Simulation summary

[r2SCAN+rVV10] YB4 (P4/mbm): volume of the unit cell = 201.8 Å³, number of atoms in the cell = 20